{"compound": "tetragonal KAuSi2", "space_group": "P4/mmm", "method": "HSE06", "volume of the conventional unit cell [Å³]": 171.0, "number of atoms in the cell": 4, "volume per atom [Å³]": 42.75}
{"compound": "rhombohedral ordered Sn2.5Si1.5C", "space_group": "R3m", "method": "r2SCAN", "unit cell volume (hexagonal axes, 30 atoms) [Å³]": 612.7}
{"compound": "tetragonal Sr3HfTiO7", "space_group": "I4mm", "method": "MACE-MPA-0 (machine-learned potential)", "volume of the unit cell (24 atoms) [Å³]": 340.1}
{"compound": "monoclinic InLi7O4", "space_group": "C2/m", "method": "SevenNet-0 (machine-learned potential)", "unit-cell volume [Å³]": 310.7, "number of atoms in the cell": 24}
{"compound": "TaNi2", "space_group": "I4/mmm", "method": "MACE-MPA-0 (machine-learned potential)", "unit-cell volume [Å³]": 80.31, "number of formula units Z": 2}
{"compound": "YRu2Ge2", "space_group": "I4/mmm", "method": "r2SCAN", "cell volume V [Å³]": 176.4, "number of atoms in the cell": 10}
{"compound": "rock-salt TaC", "space_group": "Fm-3m", "method": "PBEsol", "unit cell volume (Z = 4) [Å³]": 87.53}
{"compound": "Th3Pb", "space_group": "Pm-3m", "method": "r2SCAN", "cell volume (4 atoms) [Å³]": 123.4}
{"compound": "Zn2RhCu", "space_group": "P4mm", "method": "TPSS", "conventional cell volume (4 atoms) [Å³]": 52.59}
{"compound": "rhombohedral ordered Ga0.25Al1.75NAs", "space_group": "R3m", "method": "r2SCAN", "cell volume V (hexagonal axes, 48 atoms) [Å³]": 771.2}
{"compound": "tetragonal Fe6H", "space_group": "P-4m2", "method": "r2SCAN", "volume of the conventional unit cell (7 atoms) [Å³]": 72.73, "volume per atom [Å³]": 10.39}
{"compound": "rhombohedral K3As2F9", "space_group": "R32", "method": "r2SCAN+rVV10", "unit cell volume (hexagonal axes, 42 atoms) [Å³]": 781.6}